Simulation summary

At the r²SCAN+rVV10 level, PbHfCl₆ (space group Amm2, #38) shows a unit cell volume (16 atoms) of 377.8 Å³. At the hybrid DFT (HSE06) level, HgIn₂Te₂Se₂ (space group P2, #3) shows a conventional cell volume of 230.7 Å³ and a number of formula units Z of 1. At the DFT (r2SCAN) level, SiO2 (space group I-42d) shows a volume of the conventional unit cell of 179.0 Å³ and a number of formula units Z of 4. According to RPBE, ordered Ge₀.₅Si₀.₅O₂ (space group F4̄3m, #216) has a unit cell volume (24 atoms) of 478.2 Å³ and a volume per atom of 19.92 Å³. According to DFT (r2SCAN), AgCu₂SbS₄ (space group I4̄2m, #121) has a volume of the unit cell of 333.1 Å³ and a number of formula units Z of 2. According to DFT (r2SCAN), Ca₂Pd₃CuAl₄ (space group P4̄m2, #115) has a unit cell volume of 187.0 Å³, a number of formula units Z of 1 and a volume per atom of 18.70 Å³. At the vdW-DF3-opt2 level, NbMoS4 (space group P-6m2) shows a volume of the unit cell (6 atoms) of 110.7 Å³. According to DFT (PBEsol), SnPb₂CGe₂ (space group C2, #5) has a unit cell volume (12 atoms) of 308.6 Å³.